Simulation summary

Crystal & Symmetry & Functional & Result \\
\hline
ZnPd$_{3}$P$_{16}$F$_{48}$ & F$\bar{4}$3m & r2SCAN+rVV10 & cell volume V 4232 Å³; number of formula units Z 4 \\
Na$_{3}$AuS$_{2}$ & R32 & DFT-PBEsol & cell volume V (hexagonal axes, Z = 3) 529.9 Å³ \\
AlN & P4$_{2}$/mnm & DFT (LDA) & cell volume V (Z = 4) 84.77 Å³; volume per atom 10.60 Å³ \\
Ti$_{2}$GaO & P6$_{3}$/mmc & BEEF-vdW & cell volume V 104.4 Å³; number of formula units Z 2 \\